Computed values

Task: estimate the DFT (r2SCAN) result for Pt9InSn2 intermetallic (space group P4/mmm).
Answer: average QTAIM charge of Pt -0.40 e, average QTAIM charge of In 1.13 e and average QTAIM charge of Sn 1.25 e